r²SCAN+rVV10 predicts that cubic BaRhSb (P2_13, cubic) (remark: metallic, and in good metals electrons carry most of the heat) has a B/G of 3.35, a longitudinal wave speed c_L of 3.60 km/s, a transverse wave speed c_T of 1.66 km/s, a v_m of 1.87 km/s, a characteristic Debye temperature Θ of 182 K and a κ_L,min of 0.41 W/(m·K).

r2SCAN meta-GGA gives rhombohedral Sc4CoNi2 (R-3m, rhombohedral) (remark: metallic, and in good metals electrons carry most of the heat) a B/G of 2.05, a longitudinal wave speed c_L of 5.48 km/s, a transverse wave speed c_T of 2.98 km/s, a v_m of 3.32 km/s, a characteristic Debye temperature Θ of 382 K and a κ_L,min of 0.95 W/(m·K).

r2SCAN meta-GGA predicts that monoclinic Ti3Ta2Co2 (C2/m, monoclinic) (remark: metallic, and in good metals electrons carry most of the heat) has a B/G of 3.40, a longitudinal wave speed c_L of 4.86 km/s, a transverse wave speed c_T of 2.23 km/s, a v_m of 2.52 km/s, a characteristic Debye temperature Θ of 302 K and a κ_L,min of 0.84 W/(m·K).

r2SCAN meta-GGA gives monoclinic Zr3CS3 (P2_1/m, monoclinic) (remark: metallic, and in good metals electrons carry most of the heat) a B/G of 1.36, a longitudinal wave speed c_L of 6.07 km/s, a transverse wave speed c_T of 3.70 km/s, a v_m of 4.09 km/s, a characteristic Debye temperature Θ of 461 K and a κ_L,min of 1.1 W/(m·K).

r2SCAN meta-GGA gives tetragonal Ca2FeIr4Si3 (P-4m2, tetragonal) (remark: metallic, and in good metals electrons carry most of the heat) a B/G of 2.36, a longitudinal wave speed c_L of 5.12 km/s, a transverse wave speed c_T of 2.66 km/s, a v_m of 2.98 km/s, a characteristic Debye temperature Θ of 346 K and a κ_L,min of 0.89 W/(m·K).

r2SCAN meta-GGA predicts that cubic Sr6Mg23 (Fm-3m, cubic) (remark: metallic, and in good metals electrons carry most of the heat) has a B/G of 1.54, a longitudinal wave speed c_L of 5.06 km/s, a transverse wave speed c_T of 2.98 km/s, a v_m of 3.31 km/s, a characteristic Debye temperature Θ of 322 K and a κ_L,min of 0.66 W/(m·K).

r2SCAN meta-GGA gives monoclinic K2CN2 (C2/m, monoclinic) a B/G of 2.41, a longitudinal wave speed c_L of 4.93 km/s, a transverse wave speed c_T of 2.55 km/s, a v_m of 2.85 km/s, a characteristic Debye temperature Θ of 324 K and a κ_L,min of 0.81 W/(m·K).

r²SCAN+rVV10 gives rhombohedral PaOICl (R3m, rhombohedral) a B/G of 2.13, a longitudinal wave speed c_L of 3.29 km/s, a transverse wave speed c_T of 1.77 km/s, a v_m of 1.97 km/s, a characteristic Debye temperature Θ of 203 K and a κ_L,min of 0.45 W/(m·K).